Simulation summary

| Crystal | Space group | Functional | Result |
|---|---|---|---|
| tetragonal K2LiTaO4 | I-4 | r2SCAN | nearest-neighbour Ta–O distance 1.86 Å; nearest-neighbour Li–O distance 1.99 Å; nearest-neighbour K–O distance 2.64 Å |
| triclinic C16H9BCl4F2N2O | P-1 | r2SCAN+rVV10 | nearest-neighbour C–H distance 1.08 Å; nearest-neighbour C–N distance 1.34 Å; nearest-neighbour C–O distance 1.34 Å; nearest-neighbour B–F distance 1.38 Å; shortest C–C distance 1.38 Å; nearest-neighbour C–Cl distance 1.68 Å |